Computed values

[r²SCAN+U+rVV10] CsMnIn2Br5 (I4/mcm): conduction-band effective mass parallel to the ab plane = 0.71 m_0, m_e* along c = 1.9 m_0
[r2SCAN] baddeleyite-type lutetium oxyfluoride: b-axis electron effective mass = 0.44 m_0, effective electron mass at 10° to the [10−1] direction = 0.47 m_0, effective electron mass at 9° to the [101] direction = 0.52 m_0
[r²SCAN+U] K2UI2Br4 (C2/m): conduction-band effective mass at 6° from the a axis = 9.3 m_0, b-axis electron effective mass = 30 m_0, electron effective mass m_e* at 6° from the (001) normal = 42 m_0
[r2SCAN] Li2CeP2 (P-3m1): conduction-band effective mass parallel to the ab plane = 29 m_0, m_e* along c = 19 m_0
[r2SCAN] Pt2ZrO6 (P-31m): conduction-band effective mass parallel to the ab plane = 1.3 m_0, m_e* along c = 0.69 m_0
[r2SCAN] TlSr2OsO6 (P1): effective electron mass at 25° to the [11−1] direction = 2.5 m_0, effective electron mass at 24° to the [1−11] direction = 3.8 m_0, effective electron mass at 18° to the [011] direction = 24 m_0
[r2SCAN] monoclinic AlNbO4 (C2/m): b-axis electron effective mass = 1.1 m_0, conduction-band effective mass at 10° from the a axis = 1.6 m_0, electron effective mass m_e* at 10° from the (001) normal = 18 m_0
[r2SCAN] Cu4PbP10 (R3m): conduction-band effective mass parallel to the ab plane = 0.26 m_0, m_e* along c = 0.23 m_0
[r2SCAN] LiBaBS3 (P2_1/c): electron effective mass m_e* at 10° from the (001) normal = 0.62 m_0, b-axis electron effective mass = 0.77 m_0, conduction-band effective mass at 10° from the a axis = 1.2 m_0
[r2SCAN] Fr2TeO2F4 (C2/m): effective electron mass at 4° to the [101] direction = 0.64 m_0, effective electron mass at 27° to the c direction = 0.72 m_0, b-axis electron effective mass = 0.73 m_0
[r²SCAN+rVV10] Rb2Y2HfSe6 (C2/m): b-axis electron effective mass = 0.38 m_0, effective mass of electrons at an angle of 9° to the normal of the (100) plane = 0.80 m_0, effective electron mass at 9° to the c direction = 1.6 m_0
[r²SCAN+rVV10] CsYCdSe3 (Cmcm): electron m* (∥ a) = 0.30 m_0, m_e* along c = 1.2 m_0, b-axis electron effective mass = 1.2 m_0
[r2SCAN] scandium(III) sulfide (C2/c): effective electron mass at 3° to the [101] direction = 0.31 m_0, b-axis electron effective mass = 0.39 m_0, effective electron mass at 2° to the [10−1] direction = 1.9 m_0
[r²SCAN+rVV10] Rb3Pm2TmSe6 (C2/m): b-axis electron effective mass = 0.47 m_0, electron m* (∥ a) = 0.47 m_0, electron effective mass perpendicular to the ab plane = 0.70 m_0
[r2SCAN] NaLi6IrO6 (C2/m): electron effective mass m_e* at 3° from the (001) normal = 8.5 m_0, b-axis electron effective mass = 9.5 m_0, conduction-band effective mass at 3° from the a axis = 23 m_0
[r2SCAN] fergusonite terbium tantalate: effective electron mass at 2° to the c direction = 1.0 m_0, effective mass of electrons at an angle of 2° to the normal of the (100) plane = 1.8 m_0, b-axis electron effective mass = 1.9 m_0